Simulation summary

Formula & Symmetry & Functional & Result \\
\hline
Sr3Ga2As2S2 & R-3m & r2SCAN & unit cell volume (hexagonal axes, Z = 3) 696.1 Å³; volume per atom 25.78 Å³ \\
AlZr4In5 & P4/mmm & PBEsol & unit cell volume 212.7 Å³; number of atoms in the cell 10 \\
rock-salt TlCl & Fm-3m & PBEsol & unit cell volume 251.8 Å³; number of formula units Z 4 \\
ZrGe3O8 & C222 & rigid-ion Morse (force field) & unit cell volume 269.7 Å³; number of formula units Z 2 \\
lithium hexafluoroplumbate & P321 & HSEsol & unit cell volume (Z = 3) 315.9 Å³; volume per atom 11.70 Å³ \\
GdWB2 & Pmmn & r2SCAN & unit cell volume (8 atoms) 113.8 Å³ \\
YScAl2O6 & Imm2 & SevenNet-l3i5 (machine-learned potential) & volume of the conventional unit cell 202.4 Å³; number of atoms in the cell 20 \\
Ag2Mg2AsO6 & C2/m & r2SCAN & unit cell volume (Z = 2) 267.1 Å³ \\
Y12Cu5Sb & Immm & PBEsol & conventional cell volume 892.4 Å³; number of atoms in the cell 36; volume per atom 24.79 Å³ \\
CrCo3S4 & P-43m & PET-OMat-S (machine-learned potential) & volume of the unit cell (Z = 1) 136.1 Å³ \\
Al4GeSnO10 & Amm2 & r2SCAN & unit cell volume (32 atoms) 332.6 Å³ \\
LaNi12B6 & Cmc21 & rev-vdW-DF2 & unit cell volume 779.8 Å³; number of atoms in the cell 76; volume per atom 10.26 Å³ \\
sodium bismuthide & Fm-3m & PET-OMat-S (machine-learned potential) & unit cell volume (16 atoms) 458.8 Å³ \\
TlPbBr3 & Pm-3m & r2SCAN & conventional cell volume 202.6 Å³; number of formula units Z 1 \\
MoSi2-type Au2Al & - & EAM (force field) & volume of the conventional unit cell (Z = 2) 104.2 Å³ \\
CaIr3 & Cmcm & r2SCAN & cell volume V (16 atoms) 282.6 Å³; volume per atom 17.66 Å³ \\